Calculated properties

formula & symmetry & system & method & result \\
\hline
triclinic Mo2Si4O7(PO4)4 & P-1 & temperature: 300 K & r2SCAN+U & median group velocity of heat-carrying phonons 2.5 km/s \\
SiAsTe3 & R-3 & at 300 K & r2SCAN+rVV10 & median velocity of phonons carrying heat along the best-conducting direction 1.6 km/s; median lifetime of phonons carrying heat along the best-conducting direction 18 ps \\
triclinic magnesium gold fluoride (MgAuF5) & P-1 & temperature: 300 K & r²SCAN & median vg of heat-carrying phonons along the direction of lowest κ 1.4 km/s; median phonon scattering time for heat-carrying modes in the direction of poorest heat conduction 4.6 ps \\
monoclinic silver chromium zirconium sulfide (AgCrZrS4) & P2/m & temperature: 300 K & r²SCAN & median vg of heat-carrying phonons along the direction of lowest κ 1.2 km/s; median phonon scattering time for heat-carrying modes in the direction of poorest heat conduction 1.7 ps \\
Cr2SiO4 & Fddd & at 600 K & r2SCAN+U & median vg of heat-carrying phonons along the direction of lowest κ 2.2 km/s; median phonon scattering time for heat-carrying modes in the direction of poorest heat conduction 5.9 ps \\
tetragonal sodium gallium telluride (NaGaTe2) & I4/mcm & temperature: 300 K & r2SCAN+rVV10 & median velocity of phonons carrying heat along the best-conducting direction 1.5 km/s; median lifetime of phonons carrying heat along the best-conducting direction 3.8 ps \\
triclinic gold scandium oxide (Au3ScO6) & P-1 & temperature: 600 K & r²SCAN & median vg of heat-carrying phonons along the direction of lowest κ 1.4 km/s; median phonon scattering time for heat-carrying modes in the direction of poorest heat conduction 6.4 ps \\
P-AuBr & - & temperature: 300 K & r2SCAN+rVV10 & median vg of heat-carrying phonons along the direction of lowest κ 0.90 km/s; median phonon scattering time for heat-carrying modes in the direction of poorest heat conduction 24 ps \\